Simulation summary

crystal  space group  case  theory  remark  result
ordered Mg₀.₅Cd₀.₅Te  Pmn2₁  -  r2SCAN+rVV10  -  distance to the convex hull 3 meV/atom; E_coh per atom 2.81 eV per atom; ρ_calc 4.79 g/cm^3; formation energy with SOC -0.761 eV per atom
ScZrTe  P4/nmm  -  r²SCAN  -  C11 110 GPa; C12 103 GPa; C13 57.5 GPa; C33 159 GPa; C44 31.7 GPa; C66 82.8 GPa
ScPd₂Ni  P4/mmm  neutral palladium monovacancy, 32-atom cell, from the pure elements  HSE06  doubtful: it includes the strain energy of another functional's geometry  formation energy 0.72 eV
V5Al2  C2/m  -  r²SCAN  -  largest spin magnetic moment in an atom-centered sphere 1.27 μ_B
Sn₂(SO₄)₃  P1̄  -  r2SCAN+SOC  -  spin-splitting energy ΔE (VB) 0.00 meV; linear-in-k valence-band spin-splitting parameter 0.00 eV Å; magnitude of the conduction-band spin splitting 0.00 meV; conduction-band spin-splitting coefficient α 0.00 eV Å
La3Mg2Co  Cmmm  -  r²SCAN  -  magnitude of C_Q(Co) 41.3 MHz; highest Co NQR frequency 8.84 MHz
Rb₂NiSnBr₆  Fm3̄m  -  r2SCAN+U+rVV10  -  distance to the convex hull 49 meV/atom; ρ_calc 4.31 g/cm^3; formation energy with SOC -1.222 eV per atom
Sr₂AgO₂F  R3̄m  -  r²SCAN  -  theoretical direct band gap 3.44 eV
argon(100)/sodium fluoride (100) stack  -  -  r2SCAN+rVV10 with HSE06 band edges  -  valence band step from NaF to Ar -2.66 eV; conduction band step from NaF to Ar -1.08 eV
chalcopyrite ZnSnAs₂  -  electrons in the conduction band  HSE06+SOC  -  thermopower S with 1e+18 carriers/cm³ at 900 K -286 uV/K; thermopower S with 1e+19 carriers/cm³ at 900 K -151 uV/K; thermopower S with 1e+20 carriers/cm³ at 900 K -149 uV/K
CuMnCrS4  Imma  -  r²SCAN  -  formation energy -0.86 eV per atom
Sc₂Cr₄Al₃C₃  C2/c  -  r²SCAN  -  number of electrons in occupied 3d states per Sc atom 1.8; centroid of the occupied Sc 3d PDOS (E_F = 0) -2.49 eV; number of electrons in occupied 3d states per Cr atom 5.1; centroid of the occupied Cr 3d PDOS (E_F = 0) -2.43 eV; number of electrons in occupied 3p states per Al atom 2.4; centroid of the occupied Al 3p PDOS (E_F = 0) -3.31 eV
Sc5Pd4Si6  Immm  Ag substituting for Pd, 25% Ag  HSE03  doubtful: the average over energy may be far from the value at the Fermi level itself, and can even change the other way  density of states N(E) averaged over approximately E_F ± 0.4 eV 0.274 states/eV per atom
Zr₂FeRh  P4/mmm  -  MACE-MPA-0 (machine-learned potential)  -  minimum optical phonon frequency ω_min at the Γ point (imaginary modes negative) 83.23 cm-1
ordered Hf₀.₅Zr₀.₅Ni₂Al  P6̄m2  -  r²SCAN  -  C11 269 GPa; C12 121 GPa; C13 113 GPa; C33 251 GPa; C44 63.5 GPa
NaNiScF₆  P3̄1c  -  r2SCAN+U  -  theoretical direct band gap 5.49 eV
CuMnS₂  Pmma  -  r²SCAN  -  Drude plasma energy ħΩ_p 2.46 eV; RMS Fermi velocity 3.87 ×10⁵ m/s; ρ_0λ product 34.0 ×10⁻¹⁶ Ω m²; min. plasma freq. 2.07 eV; highest plasma frequency ω_p in any direction 2.89 eV; product of bulk resistivity and mean free path (ρ_0λ) along the optimal axis 25.7 ×10⁻¹⁶ Ω m²
CuMg₂GaS₄  Pmn2₁  -  HSE06  -  theoretical band-gap energy 3.06 eV
Nd₂IrAg  P2₁/m  -  PBEsol  -  formation energy -0.46 eV per atom
TaPdAg  I4mm  -  PBEsol  -  minimum optical phonon frequency ω_min at the Γ point (imaginary modes negative) 120.7 cm-1
CuMg₂₄Ni₇O₃₂  P4/mmm  -  r2SCAN+U  -  ρ_calc 4.41 g/cm^3; energy relative to competing phases 7 meV/atom
GaIn₂BP₄  Pm  -  r²SCAN  -  ω_max(Γ) of the simulation cell 653.9 cm-1
YRh₂(100)/K₂MgH₄(001)  -  -  r2SCAN+rVV10  -  smallest cross-interface atomic separation 1.74 Å; interface dipole 3.90 eV
Th₃Sb₄  I4̄3d  -  r2SCAN+SOC  The undoped crystal's own electrons and holes change the coefficient by 10 μV/K or more up to 10¹⁹ per cm³ at 300 K, up to 10²⁰ at 600 K and up to 10²⁰ at 900 K, and the second set's often at heavier doping and lower temperature too. Those values hang on the gap, and on giving electrons and holes the same relaxation time. r2SCAN usually makes a gap too narrow. HSE06 gives these bands a gap of 0.07 eV  σ/τ (undoped, 300 K) 0.37 ×10¹⁸ per Ω m s; σ/τ (undoped, 600 K) 2.5 ×10¹⁸ per Ω m s; σ/τ (undoped, 900 K) 5.8 ×10¹⁸ per Ω m s